Calculated properties

Ir2LaGe2 (space group P4/nmm, #129) was studied in r2SCAN meta-GGA, where its unit cell volume equals 187.8 Å³ and its number of formula units Z equals 2.
Ag2In2SeS3 (space group Pm) was studied in PET-OMat-S (machine-learned potential), where its unit cell volume equals 212.6 Å³ and its number of formula units Z equals 1.